First-principles data

Formula & Symmetry & Theory & Remark & Result \\
\hline
chalcopyrite AgAlTe₂ & - & r2SCAN + spin-orbit coupling & - & σ_aa/τ at zero doping and T = 900 K 0.00019 ×10¹⁸ per Ω m s; intrinsic c-axis conductivity per unit relaxation time (σ_c/τ) at T = 900 K 0.00020 ×10¹⁸ per Ω m s \\
ClCuSe₂ & P2₁/c & r2SCAN + spin-orbit coupling & The undoped crystal's own electrons and holes change the coefficient by 10 μV/K or more up to 10¹⁸ per cm³ at 600 K and up to 10¹⁹ at 900 K, and the second set's often at heavier doping and lower temperature too. Those values, of which some even have their sign reversed, hang on the gap, and on giving electrons and holes the same relaxation time. r2SCAN usually makes a gap too narrow & undoped electrical conductivity over relaxation time along the best-conducting direction at 600 K 0.012 ×10¹⁸ per Ω m s; undoped electrical conductivity over relaxation time along the best-conducting direction at 900 K 0.20 ×10¹⁸ per Ω m s; σ/τ (no doping, second principal direction, T = 600 K) 0.0083 ×10¹⁸ per Ω m s; σ/τ (no doping, second principal direction, T = 900 K) 0.13 ×10¹⁸ per Ω m s; relaxation-time-normalized conductivity at 600 K (undoped, third-highest principal value) 0.0059 ×10¹⁸ per Ω m s; relaxation-time-normalized conductivity at 900 K (undoped, third-highest principal value) 0.095 ×10¹⁸ per Ω m s \\